First-principles data

[r²SCAN] orthorhombic CdPb2S3 in Imm2: unit cell volume = 306.4 Å³, number of formula units Z = 2, volume per atom = 25.53 Å³
[LDA] monoclinic Ir2Mg3Y4 in P2/m: unit cell volume (Z = 1) = 211.2 Å³
[GGA-PBE] tetragonal NbTiO4 in I-4m2: unit cell volume = 150.7 Å³, number of formula units Z = 2
[PET-OMat-S (machine-learned potential)] monoclinic Cu2Ni4Co in C2/m: unit cell volume = 154.5 Å³, number of atoms in the cell = 14
[r²SCAN+rVV10] Mg8MoSn7Sb16 in P-4: unit cell volume = 1087 Å³, number of atoms in the cell = 32
[r²SCAN+D3(BJ)-ATM] tetragonal ZnMg2N2 in I4/mmm: unit cell volume (Z = 2) = 117.4 Å³
[r²SCAN] PdInO2 in P63/mmc: unit cell volume (8 atoms) = 112.0 Å³, volume per atom = 14.00 Å³
[PET-MAD-S 1.6 (machine-learned potential)] tetragonal GeBi2Te4 in I-4m2: unit cell volume (14 atoms) = 471.7 Å³
[GGA-PBE] 15R-ZnS: unit cell volume (hexagonal axes, 30 atoms) = 601.2 Å³
[r²SCAN] monoclinic Pd3ErGe2 in C2/m: unit cell volume (36 atoms) = 622.8 Å³, volume per atom = 17.30 Å³
[r²SCAN] Co3Ni5 in Pmm2: unit cell volume = 84.56 Å³, number of formula units Z = 1, volume per atom = 10.57 Å³
[r²SCAN] Mg3Ag8Ga5 in Cmmm: unit cell volume = 547.5 Å³, number of formula units Z = 2
[r²SCAN] orthorhombic Bi2Hf in Pnma: unit cell volume = 318.2 Å³, number of atoms in the cell = 12
[r²SCAN] Ti6GeSb in Pm-3: unit cell volume (Z = 1) = 134.1 Å³
[rev-vdW-DF2] WMoSe4 in Cc: unit cell volume = 493.4 Å³, number of formula units Z = 4, volume per atom = 20.56 Å³
[r²SCAN] triclinic Cu4OF6 in P1: unit cell volume (22 atoms) = 247.7 Å³
[r²SCAN] triclinic Mg2Cu2Li2PH4Cl9 in P1: unit cell volume = 402.6 Å³, number of atoms in the cell = 20, volume per atom = 20.13 Å³
[r²SCAN] CaAlGe in P-6m2: unit cell volume (3 atoms) = 68.46 Å³, volume per atom = 22.82 Å³
[GGA-PBEsol] orthorhombic Ag3InO2 in Pmma: unit cell volume = 210.8 Å³, number of atoms in the cell = 12
[rSCAN] hexagonal WTi2C2Si in P63mc: unit cell volume (12 atoms) = 142.0 Å³
[r²SCAN] orthorhombic Th2SrRaO6 in Pmc21: unit cell volume = 359.0 Å³, number of formula units Z = 2, volume per atom = 17.95 Å³
[HSE06] tetragonal AlAgGe2P4 in I-42m: unit cell volume (16 atoms) = 330.6 Å³
[GGA-PBEsol] K2PbHfSe4 in P2/m: unit cell volume (Z = 1) = 224.5 Å³
[r²SCAN] monoclinic Zn3Au5Ca4 in Pm: unit cell volume (Z = 1) = 257.3 Å³
[r²SCAN] orthorhombic Au4K4Se2TeS in Imm2: unit cell volume = 737.4 Å³, number of atoms in the cell = 24
[PET-MAD-S 1.6 (machine-learned potential)] orthorhombic Nb2TiCN2 in Imm2: unit cell volume (Z = 2) = 127.6 Å³
[r²SCAN+U] Pt2CrO6 in P21/c: unit cell volume (18 atoms) = 186.8 Å³
[r²SCAN] orthorhombic PdK2As2 in Cmcm: unit cell volume (20 atoms) = 587.8 Å³, volume per atom = 29.39 Å³
[r²SCAN] monoclinic Ir3Co3Cr2 in Pm: unit cell volume = 101.7 Å³, number of atoms in the cell = 8
[GGA-PBEsol] Cs2BaZn2Se4 in C2/m: unit cell volume (18 atoms) = 577.2 Å³
[SevenNet-l3i5 (machine-learned potential)] monoclinic Zr3Hf2O10 in C2/m: unit cell volume = 335.7 Å³, number of atoms in the cell = 30, volume per atom = 11.19 Å³
[PET-OMat-S (machine-learned potential)] cubic SnV in P213: unit cell volume = 145.2 Å³, number of formula units Z = 4